Computed values

SCAN gives ordered GaP0.5Sb0.5 (Pmc2_1, No. 26) (at the lattice parameters of Al2PSb) a calculated energy gap of 0.34 eV.